First-principles data

SevenNet-0 (machine-learned potential) predicts that Ba2O6SbTl (space group No. 87) (remark: doubtful: the cell is unstable against strain in DFT) has a shear modulus (Hill average) of 41.54 GPa, a Young's modulus (Hill average) of 110.9 GPa, an elastic constant C11 of 181.4 GPa, an elastic constant C12 of 68.44 GPa, an elastic constant C13 of 85.16 GPa and an elastic constant C33 of 163.8 GPa.

PET-OMat-S (machine-learned potential) gives Cd2Hg2S5TeZn2 (space group No. 1) a shear modulus (Hill average) of 19.76 GPa, a Young's modulus (Hill average) of 52.59 GPa, a highest zone-centre vibration of the computed cell of 288.5 cm⁻¹, an energy of mixing from Cd2Zn4S5Te and Cd2Hg4S5Te in the P3 structure of 4.295 meV/atom, a Poisson's ratio (Hill average) of 0.331 and a longitudinal speed of sound in a polycrystal of 3.728 km/s.

MACE-MPA-0 (machine-learned potential) predicts that Co2Ga2Mn2TiZr (space group No. 115) (1 + 1 superlattice) has a shear modulus (Hill average) of 70.40 GPa, a Young's modulus (Hill average) of 180.7 GPa, a Poisson's ratio (Hill average) of 0.283, a longitudinal speed of sound in a polycrystal of 5.494 km/s, a transverse speed of sound in a polycrystal of 3.021 km/s and an elastic Debye temperature of 419.8 K.

PET-OMAD-S (machine-learned potential) predicts that B5N4P (space group I-4) has a shear modulus (Hill average) of 280.0 GPa, a Young's modulus (Hill average) of 636.1 GPa, an elastic constant C11 of 614.0 GPa, an elastic constant C12 of 120.1 GPa, an elastic constant C13 of 139.2 GPa and an elastic constant C33 of 594.2 GPa.

SevenNet-0 (machine-learned potential) gives AsGdNi (space group No. 194) a shear modulus (Hill average) of 30.15 GPa, a Young's modulus (Hill average) of 82.21 GPa, an elastic constant C11 of 165.9 GPa, an elastic constant C12 of 107.4 GPa, an elastic constant C13 of 72.53 GPa and an elastic constant C33 of 108.5 GPa.

PET-OMat-S (machine-learned potential) predicts that SrMgSi4 (space group P6/mmm) has a shear modulus (Hill average) of 31.17 GPa, a Young's modulus (Hill average) of 77.13 GPa and a Poisson's ratio (Hill average) of 0.237.

PET-OMat-S (machine-learned potential) gives TaCo5 (space group Cmmm) a shear modulus (Hill average) of 98.36 GPa, a Young's modulus (Hill average) of 252.6 GPa, a Poisson's ratio (Hill average) of 0.284, a longitudinal speed of sound in a polycrystal of 5.389 km/s, a transverse speed of sound in a polycrystal of 2.961 km/s and an elastic Debye temperature of 432.5 K.

SOGGA gives In2GaAsPSb (space group Cm) a shear modulus (Hill average) of 29.25 GPa, a Young's modulus (Hill average) of 75.34 GPa, a Poisson's ratio (Hill average) of 0.288, a Vickers hardness (empirical estimate) of 4.417 GPa, a longitudinal speed of sound in a polycrystal of 4.253 km/s and a transverse speed of sound in a polycrystal of 2.322 km/s.

PET-OMat-S (machine-learned potential) predicts that GeMn2Si (space group No. 4) has a shear modulus (Hill average) of 96.20 GPa, a Young's modulus (Hill average) of 223.2 GPa, a Poisson's ratio (Hill average) of 0.160, a longitudinal speed of sound in a polycrystal of 5.845 km/s, a transverse speed of sound in a polycrystal of 3.718 km/s and an elastic Debye temperature of 523.5 K.

PET-OMAD-S (machine-learned potential) gives Cd7STe6 (space group No. 160) a shear modulus (Hill average) of 13.95 GPa, a Young's modulus (Hill average) of 37.61 GPa, an elastic constant C11 of 63.14 GPa, an elastic constant C12 of 30.72 GPa, an elastic constant C13 of 28.71 GPa and an elastic constant C33 of 69.60 GPa.

LDA predicts that Zn2C (space group Fm-3m) has a shear modulus (Hill average) of 92.89 GPa, a Young's modulus (Hill average) of 235.0 GPa, an elastic constant C11 of 339.8 GPa, an elastic constant C12 of 79.87 GPa, an elastic constant C44 of 74.00 GPa and a Poisson's ratio (Hill average) of 0.265.

SevenNet-l3i5+D3(BJ) (machine-learned potential) predicts that Ca2LaNbO6 (space group No. 12) has a shear modulus (Hill average) of 48.94 GPa, a Young's modulus (Hill average) of 130.2 GPa, a highest zone-centre vibration of the computed cell of 727.6 cm⁻¹, a Poisson's ratio (Hill average) of 0.331, a longitudinal speed of sound in a polycrystal of 6.401 km/s and a transverse speed of sound in a polycrystal of 3.220 km/s.

PET-OMat-S (machine-learned potential) predicts that BiRbTe2 (space group No. 166) has a shear modulus (Hill average) of 14.33 GPa, a Young's modulus (Hill average) of 35.91 GPa, an elastic constant C11 of 45.73 GPa, an elastic constant C12 of 11.80 GPa, an elastic constant C13 of 15.99 GPa and an elastic constant C33 of 38.79 GPa.

PET-OMat-S (machine-learned potential) gives Fe5PtPdNi3 (space group P4mm) a shear modulus (Hill average) of 91.90 GPa, a Young's modulus (Hill average) of 226.1 GPa, an elastic constant C11 of 301.6 GPa, an elastic constant C12 of 11.56 GPa, an elastic constant C13 of 101.2 GPa and an elastic constant C33 of 224.9 GPa.

PET-MAD-S 1.6 (machine-learned potential) gives SrCaPt2Cd (space group Imm2) a shear modulus (Hill average) of 28.19 GPa, a Young's modulus (Hill average) of 74.54 GPa, a Poisson's ratio (Hill average) of 0.322, a longitudinal speed of sound in a polycrystal of 3.484 km/s, a transverse speed of sound in a polycrystal of 1.784 km/s and an elastic Debye temperature of 207.3 K.

SevenNet-0 (machine-learned potential) predicts that Cu3Pt4 (space group No. 146) has a shear modulus (Hill average) of 38.69 GPa, a Young's modulus (Hill average) of 108.5 GPa, an elastic constant C11 of 252.1 GPa, an elastic constant C12 of 156.3 GPa, an elastic constant C13 of 143.2 GPa and an elastic constant C33 of 264.7 GPa.